Computed values

r²SCAN with spin–orbit coupling run on YbAuSb in No. 186, electron transport (remark: The undoped crystal's own electrons and holes change the coefficient by 10 μV/K or more up to 10²¹ per cm³ at 300 K, up to 10²¹ at 600 K and up to 10²¹ at 900 K, and the second set's often at heavier doping and lower temperature too. Those values hang on the overlap, and on giving electrons and holes the same relaxation time. r2SCAN can close a real gap) finished: Seebeck coefficient at 900 K (doping 1e+18 per cm³) = -106 μV/K, Seebeck coefficient at 900 K (doping 1e+19 per cm³) = -106 μV/K, Seebeck coefficient at 900 K (doping 1e+20 per cm³) = -106 μV/K, Seebeck coefficient at 900 K (doping 1e+21 per cm³) = -96 μV/K
r²SCAN+rVV10 run on KRhTe2 in No. 166 finished: energy above hull = 21 meV/atom, cohesive energy = 3.66 eV/atom, density = 5.97 g/cm³, formation energy with spin-orbit coupling = -0.717 eV/atom
vdW-DF2 run on TiAl2 in Cmmm, +1.5% biaxial strain in the (100) plane finished: density of states within about 0.2 eV of the Fermi level = 0.467 states/eV per atom, energy relative to the unstrained cell = 4.480 meV/atom, mean in-plane stress, positive in tension = 2.761 GPa
HSE06 with spin–orbit coupling run on chalcopyrite copper gallium sulfide, free holes finished: Seebeck coefficient at 300 K (doping 1e+18 per cm³) = 514 μV/K, Seebeck coefficient at 300 K (doping 1e+19 per cm³) = 324 μV/K, Seebeck coefficient at 300 K (doping 1e+20 per cm³) = 173 μV/K, Seebeck coefficient at 300 K (doping 1e+21 per cm³) = 71 μV/K